DFT results

[DFT-r2SCAN] MnCoGe (P3m1): mean αL (100 K) = 6.6 ×10⁻⁶ K⁻¹, mean αL (200 K) = 10.1 ×10⁻⁶ K⁻¹, mean αL (300 K) = 11.1 ×10⁻⁶ K⁻¹, mean αL (400 K) = 11.5 ×10⁻⁶ K⁻¹, mean αL (500 K) = 11.6 ×10⁻⁶ K⁻¹, mean αL (700 K) = 11.8 ×10⁻⁶ K⁻¹